Computed values

According to DFT (r2SCAN), Ca₂CdO₃ [No. 71] (with the lattice vectors of Ca₂MgO₃) has an incompressibility of 182 GPa.
According to r2SCAN+U, Rb₃Zn₂NiF₉ [No. 164] has an electron effective mass m* of 7.30 m₀.
At the r2SCAN with HSE06 band edges level, Cl on O's site in ilmenite-type ZnGeO3 [R-3] shows a transition level ε(+/0) measured from the VBM of 4.40 eV and a transition level ε(+/0) measured down from the CBM of 0.02 eV.
At the DFT-PBEsol level, Sn₂SSe [No. 141] (remark: without LO-TO splitting) shows a maximum zone-center phonon frequency (no LO-TO splitting) of 166 cm^-1.
At the r2SCAN+rVV10 level, BaPd₂As [No. 141] shows an electron occupation of the 4p subshell per arsenic atom of 4.1 and a mean energy of the filled arsenic 4p states measured from the Fermi level of -2.74 eV.
At the DFT (r2SCAN) level, Ti₃NbMn₂ [No. 123] shows a volume magnetization μ_0M of 0.12 T and a P(E_F) of -45 %.
At the DFT (r2SCAN) level, EuNi₉Si₂ [No. 141] shows a volume magnetization μ_0M of 0.47 T and a P(E_F) of 57 %.
At the r2SCAN+rVV10 level, Tl₄S₃ [No. 14] shows an effective mass of holes in the b direction of 0.69 m₀, an effective mass of holes in a direction inclined at 11° to [101̄] of 0.92 m₀ and an effective mass of holes in a direction inclined at 13° to [101] of 2.2 m₀.
At the DFT (r2SCAN) level, NbVAl₂ [No. 123] shows a total magnetic moment per atom of 0.00 Bohr magnetons per atom.
At the r2SCAN+rVV10 with HSE06 band edges level, O on As's site in Ba2SrAs4 [Fdd2] (site 16b at 0.09 0.33 1.0) (remark: further charges may be stable) shows a transition level ε(+/-) measured from the VBM of 0.68 eV and a transition level ε(+/-) measured down from the CBM of 0.50 eV.
According to r2SCAN+rVV10 shifted to the HSE06 gap, C6H8MnN2O4S [Cmcm] has an index of refraction for a-polarized light (589 nm) of 1.86, a n (E ∥ b, λ = 589 nm) of 1.73 and a refractive index at 589 nm for light polarized along c of 1.89.
At the DFT (r2SCAN) level, HfWGa [No. 59] shows a bare plasma frequency ω_pl of 4.49 eV, a v_F,rms of 6.03 ×10⁵ m/s, a λ × ρ_0 of 15.2 ×10⁻¹⁶ Ω m², a lowest Drude plasma frequency of 3.43 eV, a maximum Drude plasma frequency of 5.35 eV and a resistivity × MFP along the best axis of 10.9 ×10⁻¹⁶ Ω m².
At the DFT (r2SCAN) level, Pd₇Ge₂Sb [No. 139] shows a palladium 4d density of states at the Fermi energy per eV per palladium atom of 0.23, a germanium 4s density of states at the Fermi energy per eV per germanium atom of 0.061, a germanium 4p density of states at the Fermi energy per eV per germanium atom of 0.35, an antimony 5s density of states at the Fermi energy per eV per antimony atom of 0.081 and an antimony 5p density of states at the Fermi energy per eV per antimony atom of 0.65.
At the PET-OMat-S (machine-learned potential) level, SrCaSn₂S₄ [No. 10] shows a formation enthalpy of -1.24 eV per atom.
At the DFT (r2SCAN) level, Ga₂Se₂S [No. 9] shows a formation energy relative to the convex hull of 4 meV atom⁻¹, a cohesion energy of 3.47 eV per atom and a mass per unit volume of 4.48 g/cc.
According to r2SCAN+rVV10, BiRu₂O₅ [No. 11] has a mean atomic volume of 11.7 Å^3/atom.
According to hybrid DFT (HSE06), Nb on the Al site (NbAl) in melt-quenched amorphous La₂₀Al₂₀O₆₀ (at.%) (remark: this method failed its lab check; a learned potential made the glass) has a site-to-site standard deviation of the ε(+2/+1) transition level relative to the valence band maximum of 0.38 eV, a site-to-site standard deviation of the ε(+1/0) transition level relative to the valence band maximum of 0.29 eV and a site-to-site standard deviation of the ε(0/-1) transition level relative to the valence band maximum of 0.29 eV.
According to r2SCAN+rVV10, BaSe3 [P-421m] has an electron occupation of the 5p subshell per barium atom of 6.0, a centroid of the occupied Ba 5p PDOS (E_VBM = 0) of -12.55 eV, an electron occupation of the 4p subshell per selenium atom of 4.5 and a centroid of the occupied Se 4p PDOS (E_VBM = 0) of -2.49 eV.
According to r2SCAN+rVV10, the tetragonal RuO₂(100)/cubic AlP(110) interface has a smallest cross-interface atomic separation of 1.66 Å and an interface dipole potential of 0.592 eV.
At the r2SCAN+rVV10 level, the tetragonal MnGa(001)/SnSe(010) [Cmcm] interface (remark: this method failed a lab check: work of separation) shows a work of separation of 1.76 J m-2.
According to DFT (r2SCAN), the La₂₃RuO₂₄(O₂)₁₂ (010) surface [No. 6] (remark: perhaps lowered by a distortion) has a γ_surf of 0.94 J m-2.
At the DFT (r2SCAN) level, Zr2InN [P63/mmc] shows an a-axis resistivity at 300 K of 30 μΩ cm and a resistivity parallel to c at 300 K of 34 μΩ cm.
At the DFT (r2SCAN) level, Ta₄Nb [No. 87] shows an elastic constant C16 of 2.8 GPa.
According to hybrid DFT (HSE06), K₃Ca₂F₇ [No. 139] has a calculated band gap E_g of 8.07 eV.
According to DFT (r2SCAN), CuCoMn₄S₈ [No. 216] has a main component V_zz of the EFG tensor at Cu of 0.00 ×10²¹ V/m², a main component V_zz of the EFG tensor at Co of 0.00 ×10²¹ V/m², a main component V_zz of the EFG tensor at Mn of -0.14 ×10²¹ V/m², a Mn-site field-gradient asymmetry parameter of 0.00, a Mn NQCC (absolute value) of 1.09 MHz and a highest pure quadrupole resonance frequency of manganese of 0.328 MHz.
According to r2SCAN with spin–orbit coupling, free holes in AgScCr₂O₈ [No. 119] (remark: The undoped crystal's own electrons and holes change the coefficient by 10 μV/K or more up to 10¹⁸ per cm³ at 600 K and up to 10¹⁹ at 900 K, and the second set's often at heavier doping and lower temperature too. Those values, of which some even have their sign reversed, hang on the gap, and on giving electrons and holes the same relaxation time. r2SCAN usually makes a gap too narrow. HSE06 gives these bands a gap of 1.73 eV) has a peak thermoelectric power factor per relaxation time at 300 K of 5.3 ×10¹⁰ W/(m K² s), a peak thermoelectric power factor per relaxation time at 600 K of 8.9 ×10¹⁰ W/(m K² s) and a peak thermoelectric power factor per relaxation time at 900 K of 8.9 ×10¹⁰ W/(m K² s).
At the hybrid DFT (HSE06) level, Hg₂TeS [No. 160] shows a calculated band gap E_g of 0.00 eV.
According to hybrid DFT (HSE06), KGdThTe6 [Imm2] has a calculated direct band gap of 0.61 eV.
At the r2SCAN+rVV10 with HSE06 band edges level, F vacancy in CaSn2F6 [P-1] (site 2i at 0.14 0.92 0.4) shows a zero-phonon energy for hole capture at a centre of charge 0 of 2.99 eV, a reorganization energy for hole capture by the q = 0 defect of 1.31 eV, a ⟨ħω⟩ (h⁺ capture, initial q = 0) of 26 meV, a lower-bound estimate of the Huang–Rhys parameter S for hole trapping in charge state 0 of 50.4, a classical energy barrier for hole capture by multiphonon emission at charge 0 of 0.54 eV and an E_em (radiative h⁺ capture, initial charge 0) of 1.68 eV.
At the DFT (r2SCAN) level, the ZnMnHfS₄ (101) surface [No. 74] (terminated by a half layer of Mn over Zn) shows a γ_surf of 0.47 J m-2.
According to HISS, Cs₂K₂Mg₄Sb₃As [No. 107] has an electron effective mass m* of 0.20 m₀.
According to DFT (r2SCAN), Sr₃Pd₄Al₄ [No. 71] has a perceptual lightness L* of 77, a CIELAB a* of 5, a color parameter b* of 5 and a chroma C* of 7.